First-principles data

At the DFT (r2SCAN) level, SrAg2Al2 in I4/mmm shows a ħω_p of 6.07 eV, a root-mean-square Fermi velocity of 8.17 ×10⁵ m/s, a product of resistivity and mean free path of 11.3 ×10⁻¹⁶ Ω m², a ħω_p,min of 4.82 eV, a maximum plasma frequency of 6.61 eV and a resistivity–mean free path product along the best axis of 9.60 ×10⁻¹⁶ Ω m².
According to DFT (r2SCAN), YRh3P in I4mm has a ħω_p of 3.53 eV, a root-mean-square Fermi velocity of 4.31 ×10⁵ m/s, a product of resistivity and mean free path of 17.6 ×10⁻¹⁶ Ω m², a ħω_p,min of 3.49 eV, a maximum plasma frequency of 3.61 eV and a resistivity–mean free path product along the best axis of 16.9 ×10⁻¹⁶ Ω m².
According to DFT (r2SCAN), Mo3Fe3C in Fd-3m has a ħω_p of 2.72 eV, a root-mean-square Fermi velocity of 2.09 ×10⁵ m/s, a product of resistivity and mean free path of 15.2 ×10⁻¹⁶ Ω m² and a spin polarization of the current of 1 %.
According to DFT (r2SCAN), Ti3Fe5As4 in Pm has a ħω_p of 1.29 eV, a root-mean-square Fermi velocity of 1.40 ×10⁵ m/s, a product of resistivity and mean free path of 47.2 ×10⁻¹⁶ Ω m², a ħω_p,min of 0.92 eV, a maximum plasma frequency of 1.48 eV and a resistivity–mean free path product along the best axis of 37.1 ×10⁻¹⁶ Ω m².
At the DFT (r2SCAN) level, Mn2Au in I4/mmm shows a ħω_p of 4.41 eV, a root-mean-square Fermi velocity of 6.92 ×10⁵ m/s, a product of resistivity and mean free path of 18.3 ×10⁻¹⁶ Ω m², a ħω_p,min of 2.13 eV, a maximum plasma frequency of 5.18 eV and a resistivity–mean free path product along the best axis of 13.4 ×10⁻¹⁶ Ω m².
At the DFT (r2SCAN) level, BaCaRhIn2 in P4/mmm shows a ħω_p of 2.75 eV, a root-mean-square Fermi velocity of 3.57 ×10⁵ m/s, a product of resistivity and mean free path of 25.4 ×10⁻¹⁶ Ω m², a ħω_p,min of 2.70 eV, a maximum plasma frequency of 2.77 eV and a resistivity–mean free path product along the best axis of 24.7 ×10⁻¹⁶ Ω m².
At the DFT (r2SCAN) level, Ag3TiBr2F6 in C2/m shows a ħω_p of 1.17 eV, a root-mean-square Fermi velocity of 1.49 ×10⁵ m/s, a product of resistivity and mean free path of 60.2 ×10⁻¹⁶ Ω m², a ħω_p,min of 0.81 eV, a maximum plasma frequency of 1.45 eV and a resistivity–mean free path product along the best axis of 40.9 ×10⁻¹⁶ Ω m².
According to DFT (r2SCAN), PdCuGa2 in P4/mmm has a ħω_p of 7.21 eV, a root-mean-square Fermi velocity of 10.3 ×10⁵ m/s, a product of resistivity and mean free path of 10.0 ×10⁻¹⁶ Ω m², a ħω_p,min of 7.17 eV, a maximum plasma frequency of 7.30 eV and a resistivity–mean free path product along the best axis of 9.26 ×10⁻¹⁶ Ω m².
According to DFT (r2SCAN), SrCaMg4Pt2 in Amm2 has a ħω_p of 4.28 eV, a root-mean-square Fermi velocity of 5.42 ×10⁵ m/s, a product of resistivity and mean free path of 17.2 ×10⁻¹⁶ Ω m², a ħω_p,min of 3.24 eV, a maximum plasma frequency of 5.44 eV and a resistivity–mean free path product along the best axis of 12.6 ×10⁻¹⁶ Ω m².
According to DFT (r2SCAN), TiFeSb in F-43m has a ħω_p of 3.17 eV, a root-mean-square Fermi velocity of 4.15 ×10⁵ m/s, a product of resistivity and mean free path of 20.8 ×10⁻¹⁶ Ω m² and a spin polarization of the current of -92 %.
At the DFT (r2SCAN) level, HfNiIrPt in Pmmm shows a ħω_p of 4.05 eV, a root-mean-square Fermi velocity of 5.04 ×10⁵ m/s, a product of resistivity and mean free path of 16.9 ×10⁻¹⁶ Ω m², a ħω_p,min of 3.45 eV, a maximum plasma frequency of 4.48 eV and a resistivity–mean free path product along the best axis of 14.0 ×10⁻¹⁶ Ω m².
At the r²SCAN+rVV10 level, BaAu2BiSb in P21/m shows a ħω_p of 3.79 eV, a root-mean-square Fermi velocity of 6.78 ×10⁵ m/s, a product of resistivity and mean free path of 25.0 ×10⁻¹⁶ Ω m², a ħω_p,min of 2.21 eV, a maximum plasma frequency of 4.51 eV and a resistivity–mean free path product along the best axis of 19.1 ×10⁻¹⁶ Ω m².
At the DFT (r2SCAN) level, ScCu2Zn2 in I4/mmm shows a ħω_p of 6.75 eV, a root-mean-square Fermi velocity of 7.47 ×10⁵ m/s, a product of resistivity and mean free path of 8.45 ×10⁻¹⁶ Ω m², a ħω_p,min of 6.15 eV, a maximum plasma frequency of 7.03 eV and a resistivity–mean free path product along the best axis of 7.74 ×10⁻¹⁶ Ω m².
According to DFT (r2SCAN), Au2ZnBi in P21/m has a ħω_p of 6.12 eV, a root-mean-square Fermi velocity of 9.38 ×10⁵ m/s, a product of resistivity and mean free path of 13.1 ×10⁻¹⁶ Ω m², a ħω_p,min of 5.76 eV, a maximum plasma frequency of 6.53 eV and a resistivity–mean free path product along the best axis of 12.5 ×10⁻¹⁶ Ω m².
At the DFT (r2SCAN) level, V2Fe3Si in P63/mmc shows a ħω_p of 2.29 eV, a root-mean-square Fermi velocity of 1.57 ×10⁵ m/s, a product of resistivity and mean free path of 15.8 ×10⁻¹⁶ Ω m², a ħω_p,min of 1.87 eV, a maximum plasma frequency of 2.95 eV and a resistivity–mean free path product along the best axis of 9.70 ×10⁻¹⁶ Ω m².
According to DFT (r2SCAN), Ti3Pt7 in C2/m has a ħω_p of 2.24 eV, a root-mean-square Fermi velocity of 2.71 ×10⁵ m/s, a product of resistivity and mean free path of 32.2 ×10⁻¹⁶ Ω m², a ħω_p,min of 1.41 eV, a maximum plasma frequency of 2.75 eV and a resistivity–mean free path product along the best axis of 22.3 ×10⁻¹⁶ Ω m².
According to DFT (r2SCAN), Sc8OS3 in R-3m has a ħω_p of 1.91 eV, a root-mean-square Fermi velocity of 2.04 ×10⁵ m/s, a product of resistivity and mean free path of 30.4 ×10⁻¹⁶ Ω m² and a spin polarization of the current of -8 %.
According to DFT (r2SCAN), ScZrPd4Ga2 in P-6m2 has a ħω_p of 4.44 eV, a root-mean-square Fermi velocity of 4.49 ×10⁵ m/s, a product of resistivity and mean free path of 12.3 ×10⁻¹⁶ Ω m², a ħω_p,min of 3.23 eV, a maximum plasma frequency of 4.94 eV and a resistivity–mean free path product along the best axis of 10.3 ×10⁻¹⁶ Ω m².
At the DFT (r2SCAN) level, Y2Au3Sn in Pmm2 shows a ħω_p of 4.32 eV, a root-mean-square Fermi velocity of 6.01 ×10⁵ m/s, a product of resistivity and mean free path of 17.0 ×10⁻¹⁶ Ω m², a ħω_p,min of 3.08 eV, a maximum plasma frequency of 5.54 eV and a resistivity–mean free path product along the best axis of 11.0 ×10⁻¹⁶ Ω m².
At the DFT (r2SCAN) level, Sr3CaAl8 in P3m1 shows a ħω_p of 4.36 eV, a root-mean-square Fermi velocity of 5.95 ×10⁵ m/s, a product of resistivity and mean free path of 16.4 ×10⁻¹⁶ Ω m², a ħω_p,min of 3.78 eV, a maximum plasma frequency of 4.62 eV and a resistivity–mean free path product along the best axis of 15.1 ×10⁻¹⁶ Ω m².
According to DFT (r2SCAN), Mg2Rh in I4/mmm has a ħω_p of 5.58 eV, a root-mean-square Fermi velocity of 8.19 ×10⁵ m/s, a product of resistivity and mean free path of 13.2 ×10⁻¹⁶ Ω m², a ħω_p,min of 5.09 eV, a maximum plasma frequency of 6.44 eV and a resistivity–mean free path product along the best axis of 10.7 ×10⁻¹⁶ Ω m².
According to DFT (r2SCAN), Ba4Cu3Ag in Pmm2 has a ħω_p of 3.09 eV, a root-mean-square Fermi velocity of 4.15 ×10⁵ m/s, a product of resistivity and mean free path of 23.2 ×10⁻¹⁶ Ω m², a ħω_p,min of 2.64 eV, a maximum plasma frequency of 3.50 eV and a resistivity–mean free path product along the best axis of 19.2 ×10⁻¹⁶ Ω m².
At the DFT (r2SCAN) level, Sr5Al9 in R-3m shows a ħω_p of 3.10 eV, a root-mean-square Fermi velocity of 4.82 ×10⁵ m/s, a product of resistivity and mean free path of 26.3 ×10⁻¹⁶ Ω m², a ħω_p,min of 1.42 eV, a maximum plasma frequency of 3.66 eV and a resistivity–mean free path product along the best axis of 19.3 ×10⁻¹⁶ Ω m².
At the DFT (r2SCAN) level, Ta2FePd in P4/mmm shows a ħω_p of 5.02 eV, a root-mean-square Fermi velocity of 5.04 ×10⁵ m/s, a product of resistivity and mean free path of 10.4 ×10⁻¹⁶ Ω m², a ħω_p,min of 4.07 eV, a maximum plasma frequency of 5.43 eV and a resistivity–mean free path product along the best axis of 8.87 ×10⁻¹⁶ Ω m².
At the DFT (r2SCAN) level, Sc2GeTe in R-3m shows a ħω_p of 2.19 eV, a root-mean-square Fermi velocity of 5.77 ×10⁵ m/s, a product of resistivity and mean free path of 59.8 ×10⁻¹⁶ Ω m², a ħω_p,min of 2.08 eV, a maximum plasma frequency of 2.24 eV and a resistivity–mean free path product along the best axis of 57.5 ×10⁻¹⁶ Ω m².
According to DFT (r2SCAN), Ca8PtIn2 in C2/m has a ħω_p of 2.07 eV, a root-mean-square Fermi velocity of 2.62 ×10⁵ m/s, a product of resistivity and mean free path of 32.6 ×10⁻¹⁶ Ω m², a ħω_p,min of 1.82 eV, a maximum plasma frequency of 2.22 eV and a resistivity–mean free path product along the best axis of 29.0 ×10⁻¹⁶ Ω m².
At the DFT (r2SCAN) level, Sc3HfZr4N8 in R-3m shows a ħω_p of 6.37 eV, a root-mean-square Fermi velocity of 8.41 ×10⁵ m/s, a product of resistivity and mean free path of 10.7 ×10⁻¹⁶ Ω m², a ħω_p,min of 5.81 eV, a maximum plasma frequency of 6.63 eV and a resistivity–mean free path product along the best axis of 9.99 ×10⁻¹⁶ Ω m².
At the DFT (r2SCAN) level, MnAl2Ge in Cmcm shows a ħω_p of 2.44 eV, a root-mean-square Fermi velocity of 5.00 ×10⁵ m/s, a product of resistivity and mean free path of 42.4 ×10⁻¹⁶ Ω m², a ħω_p,min of 1.88 eV, a maximum plasma frequency of 2.86 eV and a resistivity–mean free path product along the best axis of 30.6 ×10⁻¹⁶ Ω m².
According to DFT (r2SCAN), Sr2Pd3Sb2As in Immm has a ħω_p of 3.36 eV, a root-mean-square Fermi velocity of 5.83 ×10⁵ m/s, a product of resistivity and mean free path of 28.3 ×10⁻¹⁶ Ω m², a ħω_p,min of 3.03 eV, a maximum plasma frequency of 3.65 eV and a resistivity–mean free path product along the best axis of 23.3 ×10⁻¹⁶ Ω m².
At the DFT (r2SCAN) level, RhIrAl2 in P4/mmm shows a ħω_p of 4.70 eV, a root-mean-square Fermi velocity of 5.89 ×10⁵ m/s, a product of resistivity and mean free path of 18.5 ×10⁻¹⁶ Ω m², a ħω_p,min of 4.69 eV, a maximum plasma frequency of 4.71 eV and a resistivity–mean free path product along the best axis of 17.6 ×10⁻¹⁶ Ω m².
According to DFT (r2SCAN), La3Au2Si3 in Cmcm has a ħω_p of 2.06 eV, a root-mean-square Fermi velocity of 2.17 ×10⁵ m/s, a product of resistivity and mean free path of 27.0 ×10⁻¹⁶ Ω m², a ħω_p,min of 1.70 eV, a maximum plasma frequency of 2.44 eV and a resistivity–mean free path product along the best axis of 19.6 ×10⁻¹⁶ Ω m².
According to DFT (r2SCAN), Ho5Si3B in P63/mcm has a ħω_p of 2.30 eV, a root-mean-square Fermi velocity of 2.45 ×10⁵ m/s, a product of resistivity and mean free path of 24.7 ×10⁻¹⁶ Ω m², a ħω_p,min of 1.68 eV, a maximum plasma frequency of 3.19 eV and a resistivity–mean free path product along the best axis of 13.0 ×10⁻¹⁶ Ω m².